Computed values

Calculations on Sr<sub>2</sub>In<sub>3</sub>GaS<sub>8</sub> (No. 16) with PBEsol yield a cell volume V of 345.2 Å³ and a number of atoms in the cell of 14.

With r2SCAN, we obtain for HgCuSTe (R3m) a cell volume V (hexagonal axes) of 598.0 Å³ and a number of formula units Z of 6.

Calculations on Gd<sub>6</sub>O(CO<sub>3</sub>)<sub>6</sub>(OH)<sub>4</sub> (No. 143) with r2SCAN yield a cell volume V (Z = 1) of 406.4 Å³.

Calculations on Cd2Zn2SSe3 (Amm2) with r2SCAN+SOC yield a cell volume V of 396.4 Å³, a number of atoms in the cell of 16 and a volume per atom of 24.78 Å³.

With PBE, we obtain for LaB6 (Pm-3m) a cell volume V (7 atoms) of 71.60 Å³ and a volume per atom of 10.23 Å³.

Calculations on BiGeSbO<sub>6</sub> (No. 149) with HSE06 yield a cell volume V (9 atoms) of 114.2 Å³.

With PET-MAD-S 1.6 (machine-learned potential), we obtain for CsNa<sub>2</sub>F<sub>3</sub> (No. 71) a cell volume V of 206.3 Å³, a number of formula units Z of 2 and a volume per atom of 17.20 Å³.

With r2SCAN, we obtain for Cs2KZn2F7 (#139) a cell volume V (Z = 2) of 393.6 Å³.

Calculations on BaAlGaTe4 (P-42m) with r2SCAN yield a cell volume V (14 atoms) of 503.0 Å³ and a volume per atom of 35.93 Å³.

With r2SCAN, we obtain for Li<sub>3</sub>Rh<sub>2</sub>Zn (No. 70) a cell volume V (Z = 8) of 639.8 Å³.

Calculations on Ca<sub>2</sub>Fe<sub>7</sub>O<sub>11</sub> (No. 12) with r2SCAN+U yield a cell volume V (40 atoms) of 426.8 Å³.

Calculations on In<sub>2</sub>PAs (No. 1) with PBE yield a cell volume V of 224.0 Å³, a number of formula units Z of 2 and a volume per atom of 28.00 Å³.